Computed values

Calculations on tetragonal La₂RuAg (P4/mmm) with r²SCAN yield a number of electrons in occupied 5d states per La atom of 2.2, a La 5d-band center vs. E_F (occupied states) of -2.13 eV, a number of electrons in occupied 4f states per La atom of 0.2, a La 4f-band center vs. E_F (occupied states) of -1.70 eV, a number of electrons in occupied 4d states per Ru atom of 7.3 and a Ru 4d-band center vs. E_F (occupied states) of -1.96 eV.

Calculations on U3Np2PuN6 (C2/m) with r²SCAN yield a number of electrons in occupied 6d states per U atom of 2.0, a U 6d-band center vs. E_F (occupied states) of -3.26 eV, a number of electrons in occupied 5f states per U atom of 2.7, a U 5f-band center vs. E_F (occupied states) of -1.26 eV, a number of electrons in occupied 6d states per Np atom of 1.8 and a Np 6d-band center vs. E_F (occupied states) of -2.78 eV.

With r²SCAN, we obtain for orthorhombic Y₂Ni₂Al (Cmmm) a number of electrons in occupied 4d states per Y atom of 2.2, an Y 4d-band center vs. E_F (occupied states) of -2.23 eV, a number of electrons in occupied 3d states per Ni atom of 8.9, a Ni 3d-band center vs. E_F (occupied states) of -1.92 eV, a number of electrons in occupied 3p states per Al atom of 2.3 and an Al 3p-band center vs. E_F (occupied states) of -2.02 eV.

With r2SCAN+rVV10, we obtain for inverse perovskite Nd₃PbN a number of electrons in occupied 5d states per Nd atom of 2.0, a Nd 5d-band center vs. E_F (occupied states) of -2.23 eV, a number of electrons in occupied 6s states per Pb atom of 1.5, a Pb 6s-band center vs. E_F (occupied states) of -9.06 eV, a number of electrons in occupied 6p states per Pb atom of 3.0 and a Pb 6p-band center vs. E_F (occupied states) of -2.37 eV.

With r²SCAN, we obtain for MoRuSi (Pnma) a number of electrons in occupied 4d states per Mo atom of 5.2, a Mo 4d-band center vs. E_F (occupied states) of -2.71 eV, a number of electrons in occupied 4d states per Ru atom of 7.4, a Ru 4d-band center vs. E_F (occupied states) of -2.99 eV, a number of electrons in occupied 3p states per Si atom of 2.7 and a Si 3p-band center vs. E_F (occupied states) of -4.24 eV.

With r2SCAN+rVV10, we obtain for trigonal W₂MoSe₄S₂ (P3m1) a number of electrons in occupied 5d states per W atom of 4.9, an occupied W 5d band center relative to the valence band maximum of -3.49 eV, a number of electrons in occupied 4d states per Mo atom of 5.2, an occupied Mo 4d band center relative to the valence band maximum of -2.93 eV, a number of electrons in occupied 4p states per Se atom of 4.2 and an occupied Se 4p band center relative to the valence band maximum of -3.50 eV.

Calculations on orthorhombic Y₂Ga₂Al (Immm) with r²SCAN yield a number of electrons in occupied 3p states per Al atom of 2.2 and an Al 3p-band center vs. E_F (occupied states) of -2.87 eV.

With r2SCAN+U, we obtain for VWO4 (Pna21) a number of electrons in occupied 3d states per V atom of 3.1, an occupied V 3d band center relative to the valence band maximum of -3.03 eV, a number of electrons in occupied 5d states per W atom of 3.2, an occupied W 5d band center relative to the valence band maximum of -5.61 eV, a number of electrons in occupied 2p states per O atom of 4.9 and an occupied O 2p band center relative to the valence band maximum of -5.24 eV.

With r²SCAN, we obtain for La2AuZn5 (Cmcm) a number of electrons in occupied 3d states per Zn atom of 10 and a Zn 3d-band center vs. E_F (occupied states) of -7.36 eV.

With r²SCAN, we obtain for orthorhombic ScTa₂Ru₂ (Cmcm) a number of electrons in occupied 3d states per Sc atom of 1.8, a Sc 3d-band center vs. E_F (occupied states) of -2.44 eV, a number of electrons in occupied 5d states per Ta atom of 3.9, a Ta 5d-band center vs. E_F (occupied states) of -2.79 eV, a number of electrons in occupied 4d states per Ru atom of 7.4 and a Ru 4d-band center vs. E_F (occupied states) of -3.10 eV.

Calculations on KCaF3 (Pm-3m) with r²SCAN yield a number of electrons in occupied 3p states per K atom of 6.0, an occupied K 3p band center relative to the valence band maximum of -10.19 eV, a number of electrons in occupied 2p states per F atom of 5.8 and an occupied F 2p band center relative to the valence band maximum of -0.72 eV.

With r²SCAN, we obtain for orthorhombic MnPd₆Al₅ (Cmmm) a number of electrons in occupied 3d states per Mn atom of 5.4, a Mn 3d-band center vs. E_F (occupied states) of -3.46 eV, a number of electrons in occupied 4d states per Pd atom of 9.4, a Pd 4d-band center vs. E_F (occupied states) of -4.00 eV, a number of electrons in occupied 3p states per Al atom of 2.2 and an Al 3p-band center vs. E_F (occupied states) of -4.15 eV.

Calculations on CdI2-type TiCl2 (P-3m1) with r2SCAN+U+rVV10 yield a number of electrons in occupied 3d states per Ti atom of 2.7, an occupied Ti 3d band center relative to the valence band maximum of -1.43 eV, a number of electrons in occupied 3p states per Cl atom of 5.5 and an occupied Cl 3p band center relative to the valence band maximum of -4.60 eV.

With r²SCAN, we obtain for triclinic Na₂TlHgF₈ (P-1) a number of electrons in occupied 2p states per F atom of 5.6 and an occupied F 2p band center relative to the valence band maximum of -1.93 eV.

With r²SCAN, we obtain for hexagonal Sc₄GaGeN₂ (P-6m2) a number of electrons in occupied 4s states per Ge atom of 1.5, a Ge 4s-band center vs. E_F (occupied states) of -8.42 eV, a number of electrons in occupied 4p states per Ge atom of 3.0, a Ge 4p-band center vs. E_F (occupied states) of -2.57 eV, a number of electrons in occupied 2p states per N atom of 4.2 and a N 2p-band center vs. E_F (occupied states) of -4.14 eV.

Calculations on MnFe7(PO4)8 (Pm) with r2SCAN+U yield a number of electrons in occupied 3d states per Mn atom of 4.9, an occupied Mn 3d band center relative to the valence band maximum of -3.24 eV, a number of electrons in occupied 3d states per Fe atom of 5.6, an occupied Fe 3d band center relative to the valence band maximum of -5.87 eV, a number of electrons in occupied 3p states per P atom of 1.0 and an occupied P 3p band center relative to the valence band maximum of -5.28 eV.